The Al_Si defect in Li₂MgSi (P4̄3m) was studied in r2SCAN with HSE06 band edges, where its charge-state transition level (0/−) referenced to the VBM equals 0.01 eV and its charge-state transition level (0/−) under the CBM equals 0.49 eV.
Within DFT-r2SCAN, Ac₂AlRhO₆ (Fm3̄m) is found to have a mean Al Bader volume of 3.1 Å^3, a mean Rh Bader volume of 10.9 Å^3, a mean Ac Bader volume of 19.4 Å^3 and a mean O Bader volume of 11.4 Å^3.
double perovskite NaLa₂OsO₆ was studied in DFT-r2SCAN, where its rms displacement of Na along the a axis at 298 K equals 0.089 Å, its square root of the b-axis mean-square displacement of Na at 298 K equals 0.089 Å, its Na c-axis RMS displacement at 298 K equals 0.084 Å, its rms displacement of La along the a axis at 298 K equals 0.080 Å, its square root of the b-axis mean-square displacement of La at 298 K equals 0.075 Å and its La c-axis RMS displacement at 298 K equals 0.079 Å.
Experiment gives BaI2 (Pnma) a formation enthalpy of -602 kJ/mol, or -2.08 eV/atom (298 K). orthorhombic barium iodide (Pnma) was studied in RPBE (remark: it relaxed far from the starting structure), where its formation energy equals -1.8 eV/atom.
Within r2SCAN+rVV10, C₂₀H₃₀Se (C2) is found to have an energy above the ground-state hull of 139 meV per atom, a cohesion energy of 4.50 eV/atom and a calculated density of 1.35 g cm⁻³.
WTiNb2C4 (Pmm2) was studied in SCAN+rVV10, where its DOS near EF (about ±0.2 eV) equals 0.493 states/eV per atom.
71TiO₂·18.3Ta₂O₅·10.7BaO glass was studied in r2SCAN with HSE06's shift (remark: a learned potential made the glass), where its computed optical band gap (Tauc) equals 4.222 eV and its n at 633 nm equals 2.231.
Holes in Al2GeO4 (Ama2) was studied in r2SCAN + spin-orbit coupling, where its thermopower S with 1e+18 carriers/cm³ at 900 K equals 813 uV/K, its thermopower S with 1e+19 carriers/cm³ at 900 K equals 614 uV/K, its thermopower S with 1e+20 carriers/cm³ at 900 K equals 416 uV/K and its thermopower S with 1e+21 carriers/cm³ at 900 K equals 220 uV/K.
Within DFT-r2SCAN, LaFeNiP₂ (I4̄m2) is found to have a Bader partial charge averaged over La sites of 1.56 e, a Bader partial charge averaged over Fe sites of 0.45 e, a Bader partial charge averaged over Ni sites of 0.01 e and a Bader partial charge averaged over P sites of -1.01 e.
Ag4Sb3S8 (R-3m) was studied in DFT-r2SCAN, where its occupied S 3p band centre relative to EF equals -3.30 eV.
a (1 1 0)-oriented In₄GeS₄ surface (Pa3̄) was studied in DFT-r2SCAN, where its surface energy equals 0.7 J/m^2.
The (101) surface of Sc4Pt5In (P4/mmm) (ending in half a plane of PtIn over ScPt) was studied in DFT-r2SCAN, where its surface energy equals 1.7 J/m^2.
Within DFT-r2SCAN, Rb₃NiO₂ (P4₁2₁2) is found to have a Pugh ratio (K/G) of 2.06, a longitudinal sound velocity of 3.12 km/s, a shear wave velocity of 1.69 km/s, a Debye-averaged speed of sound of 1.89 km/s, a ΘD of 195 K and a κ_min of 0.44 W/(m K).
Sc₄CoPd₃ (P4/mmm) was studied in DFT-r2SCAN, where its largest local spin moment inside an integration sphere equals 1.47 μB.
Within DFT-r2SCAN, Lu₇Ni₂Te₂ (Imm2) is found to have a minimum Lu–Ni interatomic distance of 2.71 Å and a minimum Lu–Te interatomic distance of 3.06 Å.
MgAg₂SiS₄ (I4̄2m) was studied in DFT (LDA), where its ε(0) equals 9.
La₃O₃(AsO₄) (C2/m) was studied in DFT-r2SCAN, where its conduction-band effective mass along c equals 0.67 m0, its electron effective mass along the b axis equals 0.68 m0 and its electron effective mass m* parallel to the reciprocal axis a* equals 0.69 m0.
Within DFT-r2SCAN, AlGa₃N₃As (Cm) is found to have a V/N of 14 Å³/atom.
Within r2SCAN+rVV10, the YPt₂(100) [Fd3̄m]/Sr₂ZnN₂(001) [I4/mmm] interface is found to have a d_min (film–substrate) of 2.05 Å and an interface dipole of 3.00 eV.
Within DFT-r2SCAN, Ti₃SnB (P6₃/mmc) (remark: metallic, and in good metals electrons carry most of the heat) is found to have a Pugh ratio (K/G) of 1.44, a longitudinal sound velocity of 6.50 km/s, a shear wave velocity of 3.91 km/s, a Debye-averaged speed of sound of 4.32 km/s, a ΘD of 516 K and a κ_min of 1.3 W/(m K).
Experimentally, NaNbO3 (orthorhombic, Pbcm) at ambient pressure has a density of 4.55 g/cm³. Experimentally, NaNbO3 (perovskite, Pm-3m) at ambient pressure has a = 3.9 Å (cubic perovskite cell). NaNbO₃ (sodium niobium oxide) (Pm3̄m) (under 8 GPa) was studied in DFT-HSE06, where its lattice parameter a equals 3.886 Å, its calculated density equals 4.638 g cm⁻³, its mean nearest-neighbor separation equals 2.104 Å, its minimum distance from Na to its nearest neighbors equals 2.748 Å, its maximum first-shell bond length around sodium equals 2.748 Å and its ΔV/V0 equals -3.512 %.
ZnCoO(PO₄) (P1̄) was studied in r2SCAN+U, where its elastic stiffness constant C11 equals 197 GPa, its elastic stiffness constant C12 equals 76.0 GPa, its elastic stiffness constant C13 equals 83.8 GPa, its elastic stiffness constant C22 equals 187 GPa, its elastic stiffness constant C23 equals 88.5 GPa and its elastic stiffness constant C33 equals 205 GPa.
Within DFT-r2SCAN, YZnNpO₆ (P3̄1c) is found to have a r2SCAN band gap without spin-orbit coupling of 1.10 eV.
Within DFT-r2SCAN, Mg₄Ir₇Si₆ (Im3̄m) is found to have an imaginary part of the dielectric constant due to interband transitions at 3 eV of 15 and an imaginary part of the dielectric constant due to interband transitions at 5 eV of 8.6.